Simulation summary

Crystal & Space group & System & Method & Result \\
\hline
Co2InY2 & Immm, No. 71 & - & DFT (r2SCAN) & elastic constant C44 26.5 GPa; elastic constant C55 47.7 GPa; elastic constant C66 53.4 GPa \\
AlGa2Sb3 & I-4m2, No. 119 & aluminum-on-gallium antisite (Al_{Ga}), in the growth limit that most favours this defect & r2SCAN+rVV10 with HSE06 band edges & formation energy at the VBM for charge state 0 0.03 eV \\
AlAsSeZn & R3m, No. 160 & - & DFT (r2SCAN) & square root of the c-axis mean-square displacement (MSD) of Zn at 298 K 0.102 angstrom; square root of the mean-square displacement (MSD) of Zn along an axis normal to c at 298 K 0.114 angstrom; square root of the c-axis mean-square displacement (MSD) of Al at 298 K 0.094 angstrom; square root of the mean-square displacement (MSD) of Al along an axis normal to c at 298 K 0.092 angstrom; square root of the c-axis mean-square displacement (MSD) of As at 298 K 0.091 angstrom; square root of the mean-square displacement (MSD) of As along an axis normal to c at 298 K 0.086 angstrom \\
BeSiO3 & P21 & neutral Si vacancy, Si-rich & r2SCAN+rVV10 & ΔEf 12.38 eV \\
B2MgO6Pb & R-3, No. 148 & - & DFT (r2SCAN) & energy above hull (E_hull) 0.0 meV/atom; cohesive energy 5.64 eV atom⁻¹; density 5.71 g/cm³; heat of formation with spin-orbit effects included -2.219 eV atom⁻¹ \\
C12H12BIN2O3 & P-1, No. 2 & - & r2SCAN+rVV10 & energy above hull (E_hull) 232 meV/atom; cohesive energy 5.03 eV atom⁻¹; density 1.93 g/cm³; heat of formation with spin-orbit effects included -0.307 eV atom⁻¹ \\
MgPtSc2O6 & R-3 & - & DFT (r2SCAN) & maximum phonon frequency 739 cm-1; frequency of the highest longitudinal optical (LO) mode at the Γ point 739 cm-1; DOS-weighted average phonon frequency ωav 386 cm-1; Debye temperature ΘD based on the mean phonon frequency ⟨ω⟩ 740 K; largest phonon DOS gap 30 cm-1; zero-point vibrational energy 71.7 meV/atom \\
CoO6ReSr2 & P2_1/c, No. 14 & - & r2SCAN+U & conduction-band density-of-states effective mass 6.0 m_e; effective DOS Nc (T = 300 K) 3.7e+20 cm⁻³; energy of the next same-spin conduction band above the lowest conduction band 0.00 eV; energy distance to the bottom of the conduction band of opposite spin 0.33 eV; hole eff. mass 1.8 m_e; density-of-states mass md* for holes 3.4 m_e \\
As3Sn4 & R-3m, No. 166 & - & r2SCAN+rVV10 & density of electronic states at εF 0.26 per eV per atom \\
P63/mmc WB2(0001) on Pa-3 RuTe2(111) & - & - & r2SCAN+rVV10 & shortest nearest-neighbour distance across the interface 2.64 angstrom; interface dipole (ID) 0.106 eV \\
Cu2Pt3 & P-3m1, No. 164 & - & rSCAN & V/N 14.9 Å3/atom \\
Au6GaMg & P4/mmm, No. 123 & - & DFT (r2SCAN) & Fermi-level DOS projected onto Au 5d orbitals (per eV per Au atom) 0.11; Fermi-level DOS projected onto Ga 4s orbitals (per eV per Ga atom) 0.19; Fermi-level DOS projected onto Ga 4p orbitals (per eV per Ga atom) 0.59 \\